DFT results

* orthorhombic strontium uranium sulfide (Sr2US4) (space group #55): r2SCAN+rVV10 energy above hull 13 meV/atom, cohesive energy 5.38 eV/atom, density 4.84 g/cm³, formation energy with spin-orbit coupling -2.202 eV/atom
* tetragonal Ba2Mg intermetallic (space group #139): r2SCAN meta-GGA elastic constant (C11) 22.1 GPa, elastic constant (C12) 6.8 GPa, elastic constant (C13) 8.3 GPa, elastic constant (C33) 17.1 GPa, elastic constant (C44) 9.1 GPa, elastic constant (C66) 12.2 GPa
* orthorhombic calcium bismuth oxide (CaBi2O5) (space group #61): r2SCAN meta-GGA electron density of states mass 0.59 m_e, effective density of conduction states at 300 K 1.1e+19 per cm³, distance to the next conduction band 0.05 eV, hole mass 8.0 m_e, hole density of states mass 7.4 m_e, effective density of valence states at 300 K 5.1e+20 per cm³
* tetragonal zirconium nickel germanide (ZrNiGe2) (space group #129): r2SCAN meta-GGA shear modulus 81.1 GPa, Young's modulus 202 GPa, Poisson ratio 0.25, density 7.58 g/cm³, hydrostatic bulk modulus 132 GPa, universal anisotropy index 0.44